Simulation summary

When electrons in SrB2S4 [P21/c] is calculated with HSE06+SOC, the Seebeck coefficient S at T = 300 K and doping concentration 1e+18 cm⁻³ is -608 μV/K, the Seebeck coefficient S at T = 300 K and doping concentration 1e+19 cm⁻³ is -410 μV/K, the Seebeck coefficient S at T = 300 K and doping concentration 1e+20 cm⁻³ is -223 μV/K and the Seebeck coefficient S at T = 300 K and doping concentration 1e+21 cm⁻³ is -77 μV/K.